First-principles data

formula  symmetry  functional  result
AuO6SbW  P4_2/mnm  r2SCAN+U  volume of the conventional unit cell 482.0 Å³; number of formula units Z 4
GeSi7  Cmm2  PET-OMAD-S (machine-learned potential)  cell volume 343.1 Å³; number of formula units Z 2
BaO6PdSe2  C2/c  r²SCAN  volume of the conventional unit cell (40 atoms) 692.8 Å³
O3PdSr2  Immm  r²SCAN  cell volume V 180.8 Å³; number of atoms in the cell 12; volume per atom 15.07 Å³
La2SbSe  C2/m  r²SCAN  cell volume V (Z = 2) 256.3 Å³
thallium lead iodide (TlPbI3)  Cmcm  r2SCAN+rVV10  unit cell volume (20 atoms) 812.4 Å³
LuPPt  P-6m2  HSE  unit cell volume 54.83 Å³; number of atoms in the cell 3
CuLiMnSe2  I-4  r²SCAN  unit cell volume 404.4 Å³; number of formula units Z 4
Ba2GeSe4  Pnma  r2SCAN+rVV10  cell volume V 851.8 Å³; number of atoms in the cell 28
pyrite-type cobalt ditelluride  -  GGA-PBEsol  conventional cell volume (Z = 4) 241.8 Å³; volume per atom 20.15 Å³
In2S5SeY2  P1  SevenNet-0 (machine-learned potential)  volume of the unit cell (10 atoms) 249.9 Å³
O6PbSnTi2  R3  r2SCAN+rVV10  unit cell volume (hexagonal axes) 458.7 Å³; number of atoms in the cell 30
R-niobium(V) oxide  C2/m  r²SCAN  unit-cell volume 196.4 Å³; number of atoms in the cell 14
Al2Co4NbNi2Ti3  Cm  r²SCAN  conventional cell volume 308.3 Å³; number of atoms in the cell 24
Sr2HfZrO6  P4/mbm  GGA-PBEsol  conventional cell volume (20 atoms) 272.0 Å³
InN2Y  Cmmm  GGA-PBEsol  volume of the unit cell (Z = 8) 431.0 Å³; volume per atom 13.47 Å³
AlIn5Sb6  R3  SevenNet-0 (machine-learned potential)  cell volume V (hexagonal axes) 1278 Å³; number of atoms in the cell 36
zincblende aluminum nitride  -  r²SCAN  volume of the unit cell (Z = 4) 83.84 Å³; volume per atom 10.48 Å³
tetragonal scheelite BVO  -  GGA-PBEsol  unit cell volume (24 atoms) 301.8 Å³
C8H16Au2N8Pt  P-1  r2SCAN+rVV10  conventional cell volume 362.2 Å³; number of formula units Z 1
F6MoNb  P4/mmm  r2SCAN+U  volume of the unit cell (Z = 1) 140.5 Å³
CHf2N2Nb  P-3m1  r²SCAN  cell volume V 69.56 Å³; number of formula units Z 1
ClGdO3Se  Pnma  r²SCAN  unit cell volume (Z = 4) 460.6 Å³
FrAuSe  Cmcm  GGA-PBEsol  unit cell volume 481.3 Å³; number of atoms in the cell 12; volume per atom 40.11 Å³